crystal & symmetry & case & theory & remark & result \\
\hline
C7H9N2O4P & P-1 & - & r2SCAN with spin–orbit coupling & - & valence-band spin splitting 0.00 meV; VB spin-splitting coefficient α 0.00 eV Å; conduction-electron spin splitting 0.00 meV; conduction-band spin-splitting coefficient α 0.00 eV Å \\
AlSnS2 & P3m1 & - & r2SCAN+rVV10 & - & L* 68; CIELAB a* 0.00; CIELAB b* 13; C*_ab 13 \\
LaCuAu & P-6m2 & - & r²SCAN & - & C11 127 GPa; C12 99.5 GPa; C13 56.7 GPa; C33 90.3 GPa; C44 20.4 GPa \\
(11-20)-oriented AuBa2Mg surface & #160 & 19.0 Å thick film & r2SCAN+SOC & - & density of electronic states g(E) within roughly 0.2 eV on either side of the Fermi level 0.919 states/eV per atom \\
Hf2Si4TaW4Zr & #38 & SL with (m, n) = (1, 1) & GGA-PBEsol & - & computed bandgap 0.00 eV \\
SSeTeZn3 & #8 & - & GGA-PBEsol & - & V/N 22.9 A^3/atom \\
SrNi2In & R3m & - & r²SCAN & - & Bader volume averaged over Sr sites 21.2 Å3; Bader volume averaged over Ni sites 18.4 Å3; Bader volume averaged over In sites 29.1 Å3 \\
GaAs(110)/K3P(10-10) junction & - & - & r2SCAN+rVV10 & - & work of interfacial separation 0.360 J/m2; shortest interatomic distance across the interface 3.24 Å; interfacial dipole energy 1.91 eV \\
Ga8Mg3Pd3 & #71 & - & r²SCAN & - & 400–700 nm absorption cross section per volume of a sphere in water in the small-particle limit 13 μm²/μm³; 700–1350 nm absorption cross section per volume of a sphere in water in the small-particle limit 4.0 μm²/μm³ \\
WSe2 monolayer contacted by Ca2N & - & - & r2SCAN+rVV10 & - & W_ad (unrelaxed) 1.379 J/m2; interfacial spacing 2.694 Å; contact work function 3.576 eV; vacuum level shift on adding the 2D layer 0.650 eV \\
CaH6LuNa & #174 & -1.5% (0001) biaxial strain & r²SCAN & - & total (electronic + ionic) dielectric constant 11.1 \\
As2Cs2O9U & #59 & - & r²SCAN & - & Bader volume averaged over Cs sites 37.5 Å3; Bader volume averaged over U sites 15.2 Å3; Bader volume averaged over As sites 8.6 Å3; Bader volume averaged over O sites 18.0 Å3 \\
CdMg2Se4Te2Zn3 & #1 & - & PET-OMAD-S (machine-learned potential) & - & G_H 18.13 GPa; Hill Young's modulus E_H 48.48 GPa; maximum zone-centre phonon frequency ω_max of the modelled cell 284.9 cm⁻¹; formation energy referenced to the Cm phases of MgZn2Se2Te and MgCd2Se2Te 0.002 meV atom⁻¹; Poisson's ratio (Voigt–Reuss–Hill average) 0.337; longitudinal acoustic velocity (polycrystalline average) 3.899 km s⁻¹ \\
MoO2 & Pnma & - & HSE & - & computed bandgap 1.64 eV \\
Mg2MnO6Sn & #146 & temperature: 600 K & r2SCAN+U & - & a-axis phonon thermal conductivity κ_ph 6.2 W m-1 K-1; LTC along the b-axis 6.2 W m-1 K-1; lattice thermal conductivity along the c axis 6.5 W m-1 K-1 \\
(100)-oriented Ba2HfNbO6 surface & #225 & - & r2SCAN+rVV10 & - & surface energy per unit area 1.43 J/m2 \\
Mn3Nb2Ni & #166 & - & r²SCAN & - & Drude plasma energy ħΩ_p 1.69 eV; root-mean-square Fermi velocity 1.24 ×10⁵ m/s; ρ_0 × λ 23.9 ×10⁻¹⁶ Ω m²; ω_p,min 1.49 eV; Drude plasma energy (maximum over directions) 2.04 eV; resistivity × MFP along the best axis 17.6 ×10⁻¹⁶ Ω m² \\
Ag(111) in contact with BiOCl(001) (matlockite structure) & - & - & r2SCAN+rVV10 with HSE06 band edges & - & n-type Schottky barrier height -0.0587 eV \\
GaPt12Zn3 & #123 & - & r²SCAN & - & Bader volume averaged over Pt sites 16.5 Å3; Bader volume averaged over Zn sites 9.7 Å3; Bader volume averaged over Ga sites 10.2 Å3 \\
Cl9Cs3V2 & #194 & - & r2SCAN+U+rVV10 & - & electric field gradient V_zz at V 7.17 ×10²¹ V/m²; η_Q(V) 0.00; magnitude of e²qQ/h at the V site 9.02 MHz; frequency of the uppermost V NQR line 1.93 MHz \\
ordered ZnSnSb0.5As1.5 & #5 & - & r2SCAN+rVV10 & - & lattice thermal conductivity along the most conductive direction at 300 K (BTE, r2SCAN) 13.47 W m-1 K-1 \\
Bi2MnGaO6 & P1 & - & r2SCAN+U and HSE06 & signs depend on the cell's orientation & piezoelectric tensor component e21 -1.78 C/m²; piezoelectric tensor component e22 -3.28 C/m²; piezoelectric tensor component e23 -0.40 C/m²; piezoelectric tensor component e24 -0.13 C/m²; piezoelectric tensor component e25 0.47 C/m²; piezoelectric tensor component e26 0.27 C/m² \\
Ag2CeK2S4 & #12 & - & GGA-PBEsol & - & V/N 23.6 A^3/atom \\
Cu9In5 & #187 & - & r²SCAN & - & magnetization M 0.00 μ_B/atom \\
ordered Hf0.75Ti0.25Pt & #6 & - & r²SCAN & - & unscreened Drude ħω_p 3.06 eV; smallest eigenvalue of the unscreened plasma frequency tensor 2.77 eV; lowest plasmon excitation energy 13.76 eV; total solar absorptance of an opaque surface 48 %; visible light transmittance of a 10 nm film 24 %; hyperbolic bandwidth 0.00 eV \\
HgPtTi & #129 & at the lattice parameters of TiPtAu & MACE-MPA-0 (machine-learned potential) & - & wavenumber of the lowest-lying optical phonon at the Brillouin zone centre (negative if imaginary) 54.29 cm⁻¹ \\
B2Ir3Pu & #191 & - & r²SCAN & - & magnetization M 0.00 μ_B/atom \\
C7H7NO3 & #2 & - & r2SCAN+rVV10 & - & C24 1.0 GPa; C25 1.2 GPa; C26 3.3 GPa; C34 -0.7 GPa; C35 0.9 GPa; C36 -0.7 GPa \\
Na2MgCl4 & Pbam & (111) surface, ending in 2 Cl over Na, from the bulk band edges & HSE & - & valence band maximum below the vacuum level 8.07 eV \\
CsRu2S2 & #139 & - & r²SCAN & - & ρ 6.13 g/cm3; energy relative to competing phases -22 meV atom⁻¹; cohesive energy 4.54 eV per atom; density of states at the Fermi level 0.26 per eV per atom \\
CsMgSb & P4/nmm & - & r2SCAN+rVV10 & - & ab-plane hole mass 0.44 m₀; hole eff. mass (c direction) 3.2 m₀ \\
Be2Zn3S5 & R3m & on the lattice of Be2Zn3Se5 & r2SCAN+D4 & - & computed bandgap 2.66 eV \\